| Compound | Space group | Functional | Computed bandgap energy [eV] |
|---|---|---|---|
| AlBN2 | P3m1, #156 | HSE06@PBE | 5.56 |